{"compound": "lead tin telluride (PbSn₃Te₄)", "space_group": "Cmmm, No. 65", "system": "As(Te) (next to 2 Pb and 4 Sn), 1/16 substitution", "method": "MACE-MPA-0 (machine-learned potential)", "substitution energy [eV]": 0.82}
{"compound": "Ti₂Nb₂CN₃", "space_group": "P4mm, No. 99", "method": "PET-OMat-S (machine-learned potential)", "C44 [GPa]": 113.5, "Poisson's ratio (Hill)": 0.276, "polycrystalline longitudinal sound velocity [km s⁻¹]": 8.405, "transverse elastic wave velocity in the polycrystal [km s⁻¹]": 4.679, "Debye temperature Θ_D from the average sound velocity [K]": 708.1}
{"compound": "MgCd₂SSe₂ (010) surface", "space_group": "Cmc2₁, No. 36", "system": "10.9 Å thick film", "method": "PBEsol+D3", "calculated VBM–CBM gap [eV]": 1.66}
{"compound": "Ag-Zn compound Ag₂Zn₃", "space_group": "R-3m, No. 166", "method": "r²SCAN", "hyperbolic window width [eV]": 0.00, "average imaginary part of the interband relative permittivity (800–2500 nm)": 43}